A film, in (11-20) orientation, of PdAuSnSb (ca. 8 Å thick, outermost tin exchanged for indium) was studied in PBEsol, where its mean NN distance equals 2.680 Å, its z<sub>max</sub> − z<sub>min</sub> of the atomic positions equals 6.348 Å and its substituent–host NN distance in the slab equals 2.707 Å.
VCo<sub>2</sub>Zn [P4/mmm, No. 123] (shear strain of +4.5% between the [110] and [001] directions) was studied in r2SCAN, where its mean NN distance equals 2.383 Å, its shortest bond length from Zn to its first coordination sphere equals 2.467 Å and its longest center-to-vertex distance in the Zn coordination polyhedron equals 2.888 Å.
Within HSE06, a (100)-oriented YTaN<sub>2</sub>O surface [Pnma, No. 62] (film thickness 8.5 Å) is found to have a mean NN distance of 2.021 Å, a vertical distance between the film's topmost and bottommost nuclei of 7.570 Å and a shortest interatomic contact of 1.858 Å.
Within r2SCAN, Li3NiH6 [C2/m] (on the lattice of Li3RhH6) is found to have a mean NN distance of 1.707 Å and a mean Ni-site bond distance (CN = 6) of 1.559 Å.
The (010) face of strontium titanium oxide (SrTiO<sub>3</sub>) [P2<sub>1</sub>/m, No. 11] (film thickness 5.8 Å) was studied in HSE06, where its mean NN distance equals 1.918 Å, its vertical distance between the film's topmost and bottommost nuclei equals 4.202 Å and its shortest interatomic contact equals 1.710 Å.
In<sub>5</sub>AlAs<sub>2</sub>Sb<sub>4</sub> [P3m1, No. 156] (under biaxial strain of +2% in the (0001) plane, other dimensions fixed) was studied in r2SCAN, where its mean NN distance equals 2.735 Å, its shortest bond length from Al to its first coordination sphere equals 2.463 Å and its longest center-to-vertex distance in the Al coordination polyhedron equals 2.717 Å.
Within PBEsol, the (010) surface of CeNbO4 [C2/c] (5.6 Å film) is found to have a mean NN distance of 1.916 Å, a vertical distance between the film's topmost and bottommost nuclei of 4.712 Å and a shortest interatomic contact of 1.827 Å.
Within HSE06, SiGe<sub>3</sub>O<sub>8</sub> [P1, No. 1] (remark: doubtful: two programs disagree under PBEsol) is found to have a mean NN distance of 1.686 Å, an average distance from Ge to its 4 nearest neighbors of 1.736 Å and an average distance from Si to its 4 nearest neighbors of 1.618 Å.